DFT results

Formula; Space group; System; Functional; Result; experimental value
Ba2CeNbO6; C2/m; -; r2SCAN+U; "field gradient Vzz (Ba) -5.69 ×10²¹ V/m²; field gradient's asymmetry (Ba) 0.69; quadrupole coupling size (Ba) 32.5 MHz; highest NQR line (Ba) 17.5 MHz; field gradient Vzz (Nb) 0.75 ×10²¹ V/m²; field gradient's asymmetry (Nb) 0.91"; -
Sc4Se5; P-1; -; r2SCAN+rVV10; "density 4.84 g/cm³; energy above competing phases 0 meV/atom; cohesive energy 5.34 eV/atom; states at Fermi level 0.40 per eV per atom"; -
rhombohedral BaTiO3; -; V(Ti) defect; r2SCAN with HSE06 band edges; "unpaired electrons (charge +2) 0.00; unpaired electrons (charge +1) 1; unpaired electrons (charge 0) 0.00; unpaired electrons (charge -4) 0.00"; -
CaMg2Cu3; P63/mmc; -; r2SCAN; "absorption of a small sphere in water (400 to 700 nm) 24 μm²/μm³; absorption of a small sphere in water (700 to 1350 nm) 2.8 μm²/μm³"; -
Ba3MgNb2O9; P-3m1; Mg on Ba's site, site 2d at 1/3 2/3 0.33; HSE06; "transition level above valence band (+2/0) 0.96 eV; transition level below conduction band (+2/0) 3.31 eV"; -
MnGeS3; No. 14; -; r2SCAN+rVV10; elastic constant (C46) -0.6 GPa; -
InGaP2; P3m1; -; optB88-vdW; calculated smallest direct gap 0.347 eV; Ga0.5In0.5P (alloy, F-43m): band gap = 1.98 eV
V3WRu2 intermetallic; No. 65; -; r2SCAN; "interband ε2 (3 eV) 29; interband ε2 (5 eV) 14"; -
trirutile-type Li2TiF6; -; 9 GPa; G0W0+BSE; "binding energy of the lowest direct exciton 2.918 eV; energy of the lowest bright exciton 7.332 eV; refractive index at 589 nm with excitons 1.551"; -
Cu3Au intermetallic; No. 194; -; r2SCAN; states at the Fermi level 0.31 per eV per atom; -
SnBSe3; No. 1; -; r2SCAN+rVV10; electron effective mass 0.69 electron masses; -
LaCoSeO6; P312; at 300 K; r2SCAN+U; "frequency below which heat is carried (50%) 84 cm-1; frequency below which heat is carried (90%) 315 cm-1"; -
Mg4IrBi; C2/c; -; r2SCAN; "wavelength (dip in reflectance) 530 nm; reflectance (dip in reflectance) 44 %"; -
PtIn6Ga2O8 (platinum indium gallium oxide); No. 225; -; HSE06 + SOC; undoped conductivity over relaxation time (900 K) 0.0019 ×10¹⁸ per Ω m s; -
CsPrS2 (cesium praseodymium sulfide); No. 166; -; r2SCAN+rVV10; volume 31.4 Å³ per atom; -
TiV3Sb2(PO4)6; P1; -; r2SCAN+U; "nearest neighbours (P–O) 1.50 Å; nearest neighbours (V–O) 1.90 Å; nearest neighbours (Ti–O) 1.97 Å; nearest neighbours (Sb–O) 2.08 Å"; -